DFT results

Compound; Space group; Case; Method; Sn IS vs. CaSnO3 or SnO2 [mm/s]; QS(Sn) [mm/s]; tin electric field gradient (V_zz) [×10²¹ V/m²]; EFG asymmetry parameter η at the Sn site
CdSnF6; R-3; 119Sn Mössbauer spectrum; r²SCAN; -0.32; 0.11; -1.27; 0.00
Ir2 Sn2 Sr1; I4/mmm; 119Sn Mössbauer spectrum; r²SCAN; 1.61; -0.65; 7.86; 0.00
Sb1 Se4 Sn1; P2/m; 119Sn Mössbauer spectrum; r²SCAN+rVV10; 1.41; -0.08; 0.93; 0.06